r2SCAN+rVV10 predicts that amorphous Zr57Ti22Y21 oxide (remark: a learned potential made the glass; this method failed its lab check; its conductivities tend to be low) has an Allen–Feldman thermal conductivity κAF at T = 600 K of 1.21 W/mK. rVV10 gives a two-dimensional structure of GaBNP (C2/m) (1 layer) a cleavage energy Ecl of 0.48 J m⁻².